Simulation summary

[r2SCAN] Rh3Ga (P6_3/mmc, No. 194): density ρ = 11.41 g/cm^3, mean distance to the closest neighbouring atom = 2.677 Å, unit cell dimension a = 5.405 Å, c = 4.355 Å, average Ga-site bond length (12 nearest neighbors) = 2.690 Å
[r2SCAN] LuCuOS (R-3m, No. 166): computed minimum direct band gap = 1.867 eV